Calculated properties

r2SCAN run on VCaB4 in P6/mmm finished: intrinsic resistivity at 300 K = 23 uOhm cm
r2SCAN run on RhNi3As8 in P2/m finished: density of states at the Fermi energy = 0.25 per eV per atom